DFT results

crystal & space group & system & method & result \\
\hline
Mn3Fe & Pm-3m & - & PET-OMAD-S (machine-learned potential) & average linear thermal expansion coefficient at 300 K 10.01 ppm/°C; Gruneisen gamma at 300 K 2.249; isobaric heat capacity at 300 K 93.84 J/(mol K); absolute entropy at 298.15 K 109.92 J/(mol K) \\
La$_2$IrAgZn$_4$ & Amm2, no. 38 & - & r2SCAN & E above hull 44 meV atom⁻¹; cohesive energy per atom 3.39 eV/atom; D(E$_F$) 0.49 per eV per atom; unrenormalized Sommerfeld coefficient γ$_0$ 9.28 mJ/(mol K²); mass density 8.69 g/cm^3; formation energy E$_f$ calculated with spin–orbit coupling (SOC) -0.419 eV/atom \\
Co$_2$HfO$_6$ & P$\bar{3}$1m, no. 162 & double counting: following, bands: pbesol, kelvin: 600 & PBEsol+DMFT at 600 K & magnetic-ion contribution to the states at the poorer edge of the DMFT gap (0 if there is no gap or a wide band sets it) 0.00 %; electronic heat capacity coefficient by DMFT 85.5 mJ/(mol K²) \\
Ti$_2$FeAu & P4/mmm, no. 123 & - & r2SCAN & E above hull 33 meV atom⁻¹; cohesive energy per atom 4.69 eV/atom; D(E$_F$) 0.71 per eV per atom; unrenormalized Sommerfeld coefficient γ$_0$ 6.64 mJ/(mol K²); mass density 9.44 g/cm^3; formation energy E$_f$ calculated with spin–orbit coupling (SOC) -0.345 eV/atom \\